Q: What does r2SCAN+SOC give for Na2AuSb in Cmcm (remark: The undoped crystal's own electrons and holes change the coefficient by 10 μV/K or more up to 10¹⁹ per cm³ at 600 K and up to 10¹⁹ at 900 K, and the second set's often at heavier doping and lower temperature too. Those values, of which some even have their sign reversed, hang on the gap, and on giving electrons and holes the same relaxation time. r2SCAN usually makes a gap too narrow. HSE06 gives these bands a gap of 0.53 eV)?
A: The intrinsic c-axis conductivity per unit relaxation time (σc/τ) at T = 300 K is 0.0041 ×10¹⁸ per Ω m s, the intrinsic c-axis conductivity per unit relaxation time (σc/τ) at T = 600 K is 0.52 ×10¹⁸ per Ω m s and the intrinsic c-axis conductivity per unit relaxation time (σc/τ) at T = 900 K is 3.2 ×10¹⁸ per Ω m s.

Q: What does HSE06+SOC give for Ba2AuAs in Fm-3m?
A: The 600 K conductivity-to-relaxation-time ratio (undoped) is 0.0054 ×10¹⁸ per Ω m s and the 900 K conductivity-to-relaxation-time ratio (undoped) is 0.16 ×10¹⁸ per Ω m s.

Q: What does r2SCAN+SOC give for Cu2CdSnTe4 in I-42m (remark: The undoped crystal's own electrons and holes change the coefficient by 10 μV/K or more up to 10¹⁹ per cm³ at 300 K, up to 10²⁰ at 600 K and up to 10²⁰ at 900 K, and the second set's often at heavier doping and lower temperature too. Those values, of which some even have their sign reversed, hang on the gap, and on giving electrons and holes the same relaxation time. r2SCAN usually makes a gap too narrow. HSE06 gives these bands a gap of 0.51 eV)?
A: The undoped electrical conductivity over relaxation time along the a axis at 300 K is 0.48 ×10¹⁸ per Ω m s, the undoped electrical conductivity over relaxation time along the a axis at 600 K is 2.1 ×10¹⁸ per Ω m s, the undoped electrical conductivity over relaxation time along the a axis at 900 K is 4.6 ×10¹⁸ per Ω m s, the intrinsic c-axis conductivity per unit relaxation time (σc/τ) at T = 300 K is 0.49 ×10¹⁸ per Ω m s, the intrinsic c-axis conductivity per unit relaxation time (σc/τ) at T = 600 K is 2.1 ×10¹⁸ per Ω m s and the intrinsic c-axis conductivity per unit relaxation time (σc/τ) at T = 900 K is 4.2 ×10¹⁸ per Ω m s.

Task: estimate the HSE06+SOC result for Zn2Si2As3P in C2.
Answer: σ/τ (undoped, best-conducting axis, 900 K) 0.00015 ×10¹⁸ per Ω m s, undoped electrical conductivity normalised by relaxation time τ (second principal axis, 900 K) 0.00014 ×10¹⁸ per Ω m s and undoped electrical conductivity normalised by relaxation time τ (third principal axis, 900 K) 0.00013 ×10¹⁸ per Ω m s

Q: What does r2SCAN+SOC give for BaAgSb in P63/mmc (remark: The undoped crystal's own electrons and holes change the coefficient by 10 μV/K or more up to 10¹⁸ per cm³ at 300 K, up to 10¹⁹ at 600 K and up to 10¹⁹ at 900 K, and the second set's often at heavier doping and lower temperature too. Those values hang on the gap, and on giving electrons and holes the same relaxation time. r2SCAN usually makes a gap too narrow. HSE06 gives these bands a gap of 0.33 eV)?
A: The undoped electrical conductivity over relaxation time along the a axis at 300 K is 0.21 ×10¹⁸ per Ω m s, the undoped electrical conductivity over relaxation time along the a axis at 600 K is 1.6 ×10¹⁸ per Ω m s, the undoped electrical conductivity over relaxation time along the a axis at 900 K is 4.2 ×10¹⁸ per Ω m s, the intrinsic c-axis conductivity per unit relaxation time (σc/τ) at T = 300 K is 0.034 ×10¹⁸ per Ω m s, the intrinsic c-axis conductivity per unit relaxation time (σc/τ) at T = 600 K is 0.30 ×10¹⁸ per Ω m s and the intrinsic c-axis conductivity per unit relaxation time (σc/τ) at T = 900 K is 0.80 ×10¹⁸ per Ω m s.

Q: What does r2SCAN+SOC give for CuInZrSe3 in Cmcm (remark: The undoped crystal's own electrons and holes change the coefficient by 10 μV/K or more up to 10¹⁹ per cm³ at 600 K and up to 10²⁰ at 900 K, and the second set's often at heavier doping and lower temperature too. Those values hang on the gap, and on giving electrons and holes the same relaxation time. r2SCAN usually makes a gap too narrow. HSE06 gives these bands a gap of 0.78 eV)?
A: The 300 K conductivity-to-relaxation-time ratio (undoped) is 0.00044 ×10¹⁸ per Ω m s, the 600 K conductivity-to-relaxation-time ratio (undoped) is 0.11 ×10¹⁸ per Ω m s and the 900 K conductivity-to-relaxation-time ratio (undoped) is 0.90 ×10¹⁸ per Ω m s.

Task: estimate the HSE06+SOC result for SnTeSe4 in P2/m.
Answer: undoped electrical conductivity normalised by relaxation time τ (third principal axis, 300 K) 0.021 ×10¹⁸ per Ω m s, undoped electrical conductivity normalised by relaxation time τ (third principal axis, 600 K) 0.55 ×10¹⁸ per Ω m s and undoped electrical conductivity normalised by relaxation time τ (third principal axis, 900 K) 2.0 ×10¹⁸ per Ω m s

Task: estimate the r2SCAN+SOC result for Cu2HgSnSeS3 in Cm (remark: The undoped crystal's own electrons and holes change the coefficient by 10 μV/K or more up to 10¹⁹ per cm³ at 300 K, up to 10²⁰ at 600 K and up to 10²⁰ at 900 K, and the second set's often at heavier doping and lower temperature too. Those values, of which some even have their sign reversed, hang on the gap, and on giving electrons and holes the same relaxation time. r2SCAN usually makes a gap too narrow. HSE06 gives these bands a gap of 0.62 eV).
Answer: undoped electrical conductivity normalised by relaxation time τ (third principal axis, 300 K) 0.48 ×10¹⁸ per Ω m s, undoped electrical conductivity normalised by relaxation time τ (third principal axis, 600 K) 1.7 ×10¹⁸ per Ω m s and undoped electrical conductivity normalised by relaxation time τ (third principal axis, 900 K) 3.4 ×10¹⁸ per Ω m s

Q: What does HSE06+SOC give for In2SiTe in I-42d?
A: The undoped electrical conductivity over relaxation time along the a axis at 600 K is 0.00017 ×10¹⁸ per Ω m s, the undoped electrical conductivity over relaxation time along the a axis at 900 K is 0.0086 ×10¹⁸ per Ω m s, the intrinsic c-axis conductivity per unit relaxation time (σc/τ) at T = 600 K is 0.00015 ×10¹⁸ per Ω m s and the intrinsic c-axis conductivity per unit relaxation time (σc/τ) at T = 900 K is 0.0077 ×10¹⁸ per Ω m s.

Q: What does r2SCAN+SOC give for TeSe2 in R-3m (remark: The undoped crystal's own electrons and holes change the coefficient by 10 μV/K or more up to 10¹⁹ per cm³ at 300 K, up to 10²⁰ at 600 K and up to 10²⁰ at 900 K, and the second set's often at heavier doping and lower temperature too. Those values, of which some even have their sign reversed, hang on the gap, and on giving electrons and holes the same relaxation time. r2SCAN usually makes a gap too narrow. HSE06 gives these bands a gap of 0.32 eV)?
A: The undoped electrical conductivity over relaxation time along the a axis at 300 K is 0.14 ×10¹⁸ per Ω m s, the undoped electrical conductivity over relaxation time along the a axis at 600 K is 1.5 ×10¹⁸ per Ω m s, the undoped electrical conductivity over relaxation time along the a axis at 900 K is 4.1 ×10¹⁸ per Ω m s, the intrinsic c-axis conductivity per unit relaxation time (σc/τ) at T = 300 K is 0.051 ×10¹⁸ per Ω m s, the intrinsic c-axis conductivity per unit relaxation time (σc/τ) at T = 600 K is 0.50 ×10¹⁸ per Ω m s and the intrinsic c-axis conductivity per unit relaxation time (σc/τ) at T = 900 K is 1.3 ×10¹⁸ per Ω m s.

Task: estimate the r2SCAN+SOC result for SrCuInS3 in P21/m (remark: The undoped crystal's own electrons and holes change the coefficient by 10 μV/K or more up to 10¹⁸ per cm³ at 900 K, and the second set's often at heavier doping and lower temperature too. Those values hang on the gap, and on giving electrons and holes the same relaxation time. r2SCAN usually makes a gap too narrow. HSE06 gives these bands a gap of 1.67 eV).
Answer: σ/τ (undoped, best-conducting axis, 600 K) 0.0010 ×10¹⁸ per Ω m s, σ/τ (undoped, best-conducting axis, 900 K) 0.042 ×10¹⁸ per Ω m s, undoped electrical conductivity normalised by relaxation time τ (second principal axis, 600 K) 0.00046 ×10¹⁸ per Ω m s, undoped electrical conductivity normalised by relaxation time τ (second principal axis, 900 K) 0.014 ×10¹⁸ per Ω m s, undoped electrical conductivity normalised by relaxation time τ (third principal axis, 600 K) 0.00024 ×10¹⁸ per Ω m s and undoped electrical conductivity normalised by relaxation time τ (third principal axis, 900 K) 0.0067 ×10¹⁸ per Ω m s

Task: estimate the HSE06+SOC result for CaIn2 in P63/mmc.
Answer: undoped electrical conductivity over relaxation time along the a axis at 300 K 110 ×10¹⁸ per Ω m s, undoped electrical conductivity over relaxation time along the a axis at 600 K 120 ×10¹⁸ per Ω m s, undoped electrical conductivity over relaxation time along the a axis at 900 K 120 ×10¹⁸ per Ω m s, intrinsic c-axis conductivity per unit relaxation time (σc/τ) at T = 300 K 53 ×10¹⁸ per Ω m s, intrinsic c-axis conductivity per unit relaxation time (σc/τ) at T = 600 K 55 ×10¹⁸ per Ω m s and intrinsic c-axis conductivity per unit relaxation time (σc/τ) at T = 900 K 58 ×10¹⁸ per Ω m s

Task: estimate the HSE06+SOC result for Pt5GaP in P4/mmm.
Answer: 300 K conductivity-to-relaxation-time ratio (undoped) 170 ×10¹⁸ per Ω m s, 600 K conductivity-to-relaxation-time ratio (undoped) 170 ×10¹⁸ per Ω m s and 900 K conductivity-to-relaxation-time ratio (undoped) 180 ×10¹⁸ per Ω m s

Task: estimate the r2SCAN+SOC result for C10H8AgN3O2 in P2/c (remark: The undoped crystal's own electrons and holes change the coefficient by 10 μV/K or more up to 10¹⁹ per cm³ at 900 K, and the second set's often at heavier doping and lower temperature too. Those values hang on the gap, and on giving electrons and holes the same relaxation time. r2SCAN usually makes a gap too narrow. HSE06 gives these bands a gap of 2.16 eV).
Answer: 600 K conductivity-to-relaxation-time ratio (undoped) 0.00048 ×10¹⁸ per Ω m s and 900 K conductivity-to-relaxation-time ratio (undoped) 0.021 ×10¹⁸ per Ω m s

Q: What does r2SCAN+SOC give for LiSr2Si3 in Fddd (remark: The undoped crystal's own electrons and holes change the coefficient by 10 μV/K or more up to 10²⁰ per cm³ at 300 K, up to 10²⁰ at 600 K and up to 10²¹ at 900 K, and the second set's often at heavier doping and lower temperature too. Those values, of which some even have their sign reversed, hang on the gap, and on giving electrons and holes the same relaxation time. r2SCAN usually makes a gap too narrow. HSE06 gives these bands no gap)?
A: The 300 K conductivity-to-relaxation-time ratio (undoped) is 2.2 ×10¹⁸ per Ω m s, the 600 K conductivity-to-relaxation-time ratio (undoped) is 6.9 ×10¹⁸ per Ω m s and the 900 K conductivity-to-relaxation-time ratio (undoped) is 12 ×10¹⁸ per Ω m s.

Task: estimate the HSE06+SOC result for YMgTl in P-62m.
Answer: 300 K conductivity-to-relaxation-time ratio (undoped) 32 ×10¹⁸ per Ω m s, 600 K conductivity-to-relaxation-time ratio (undoped) 34 ×10¹⁸ per Ω m s and 900 K conductivity-to-relaxation-time ratio (undoped) 37 ×10¹⁸ per Ω m s